| compound | method | remark | result |
|---|---|---|---|
| AuIn2 with nickel occupying 3 out of 7 gold sites | r²SCAN | - | ΔV/V on formation from the elements -2.64 %; formation enthalpy -0.2650 eV/atom; ΔE vs. competing phases -0.0027 eV/atom |
| Ag3In with iron occupying 5 out of 15 silver sites | r²SCAN | it fails the test of stability | ΔV/V on formation from the elements -5.41 %; formation enthalpy 0.1000 eV/atom; ΔE vs. competing phases 0.1415 eV/atom |
| Ni3Sn2 with 6/12 of the Ni sublattice occupied by Pt and 4/8 of the Sn sublattice by Zn | r²SCAN | it fails the test of stability | ΔV/V on formation from the elements -4.60 %; formation enthalpy -0.383 eV/atom; ΔE vs. competing phases 0.070 eV/atom |
| AuPb2 with cobalt occupying 1 out of 8 gold sites | r²SCAN | - | ΔV/V on formation from the elements -1.73 %; formation enthalpy -0.0306 eV/atom; ΔE vs. competing phases 0.0414 eV/atom |
| AuSn with 5/10 of the Au sublattice occupied by Pd and 2/10 of the Sn sublattice by In | r²SCAN | - | ΔV/V on formation from the elements -2.43 %; formation enthalpy -0.401 eV/atom; ΔE vs. competing phases -0.0050 eV/atom |
| Co3Sn2 with Pd on 4 of 12 Co sites and Zn on 2 of 8 Sn sites | r²SCAN | it fails the test of stability | ΔV/V on formation from the elements -7.33 %; formation enthalpy -0.133 eV/atom; ΔE vs. competing phases 0.12 eV/atom |
| crystalline Pd2Al | r²SCAN | - | ΔV/V on formation from the elements -5.98 %; formation enthalpy -242.7 kJ/mol; ΔE vs. competing phases -15.6 kJ/mol |
| Co2Al9 | r²SCAN | - | ΔV/V on formation from the elements -1.75 %; formation enthalpy -306.7 kJ/mol; ΔE vs. competing phases -25.1 kJ/mol; Young's modulus 203.500 GPa; bulk modulus 115.8 GPa; rigidity modulus 84.3 GPa |
| AgZn with In on 2 of 10 Zn sites | r²SCAN | - | ΔV/V on formation from the elements -3.93 %; formation enthalpy -0.0138 eV/atom; ΔE vs. competing phases 0.028 eV/atom |
| Au3In with 2/18 of the Au sublattice occupied by Pd and 2/6 of the In sublattice by Al | r²SCAN | it fails the test of stability | ΔV/V on formation from the elements -4.16 %; formation enthalpy -0.2209 eV/atom; ΔE vs. competing phases 0.0300 eV/atom |
| Cu6Sn5 with Au on 4 of 12 Cu sites and Ga on 5 of 10 Sn sites | r²SCAN | - | ΔV/V on formation from the elements -3.30 %; formation enthalpy -0.108 eV/atom; ΔE vs. competing phases 0.044 eV/atom |
| Ag3Sn with Au on 4 of 18 Ag sites and Zn on 1 of 6 Sn sites | r²SCAN | - | ΔV/V on formation from the elements -4.68 %; formation enthalpy -0.0438 eV/atom; ΔE vs. competing phases 0.033 eV/atom |
| crystalline Au3In | r²SCAN | - | ΔV/V on formation from the elements -6.77 %; formation enthalpy -54.32 kJ/mol; ΔE vs. competing phases 0.60 kJ/mol; Young's modulus 60.300 GPa; bulk modulus 126.5 GPa; rigidity modulus 21.2 GPa |
| PtAl2 | r²SCAN | - | ΔV/V on formation from the elements 9.19 %; formation enthalpy -279.6 kJ/mol; ΔE vs. competing phases -8.7 kJ/mol |
| crystalline PtSb2 | r²SCAN | - | ΔV/V on formation from the elements -12.38 %; formation enthalpy -153.51 kJ/mol; ΔE vs. competing phases -70.71 kJ/mol; Young's modulus 174.700 GPa; bulk modulus 117.3 GPa; rigidity modulus 69.8 GPa |
| Cu6Sn5 with aluminum occupying 3 out of 10 tin sites | r²SCAN | - | ΔV/V on formation from the elements -3.68 %; formation enthalpy -0.0677 eV/atom; ΔE vs. competing phases 0.0589 eV/atom |
| Ni3Sn4 with 3/9 of the Ni sublattice occupied by Fe and 1/12 of the Sn sublattice by In | r²SCAN | - | ΔV/V on formation from the elements -10.6 %; formation enthalpy -0.140 eV/atom; ΔE vs. competing phases 0.024 eV/atom |
| Cu3Sn with zinc occupying 12 out of 30 copper sites | r²SCAN | it fails the test of stability | ΔV/V on formation from the elements -2.74 %; formation enthalpy 0.0349 eV/atom; ΔE vs. competing phases 0.12 eV/atom |
| Ni3In with gold occupying 7 out of 18 nickel sites | r²SCAN | - | ΔV/V on formation from the elements -10.8 %; formation enthalpy -0.0774 eV/atom; ΔE vs. competing phases 0.052 eV/atom |
| Pt3Al with 7/24 of the Pt sublattice occupied by Co and 4/8 of the Al sublattice by Bi | r²SCAN | it fails the test of stability | ΔV/V on formation from the elements -9.80 %; formation enthalpy -0.2861 eV/atom; ΔE vs. competing phases 0.1713 eV/atom |
| Au5Sn with 6/20 of the Au sublattice occupied by Pd and 2/4 of the Sn sublattice by Ga | r²SCAN | - | ΔV/V on formation from the elements -4.30 %; formation enthalpy -0.1880 eV/atom; ΔE vs. competing phases 0.0714 eV/atom |
| Cu3Sn with 6/30 of the Cu sublattice occupied by Ni and 2/10 of the Sn sublattice by Zn | r²SCAN | - | ΔV/V on formation from the elements -9.77 %; formation enthalpy -0.0454 eV/atom; ΔE vs. competing phases 0.053 eV/atom |
| Ni13In9 with Zn on 6 of 13 Ni sites and Al on 3 of 9 In sites | r²SCAN | it fails the test of stability | ΔV/V on formation from the elements -7.50 %; formation enthalpy -0.177 eV/atom; ΔE vs. competing phases 0.13 eV/atom |
| CuSn with silver occupying 1 out of 10 copper sites | r²SCAN | - | ΔV/V on formation from the elements -3.79 %; formation enthalpy -0.0344 eV/atom; ΔE vs. competing phases 0.013 eV/atom |